formula, symmetry, theory, Sr-4d N(EF) per eV per Sr atom, Ag-4d N(EF) per eV per Ag atom, In-5s N(EF) per eV per In atom, In-5p N(EF) per eV per In atom
rhombohedral Sr3Ag2In7, R-3m, r2SCAN meta-GGA, 0.43, 0.040, 0.066, 0.36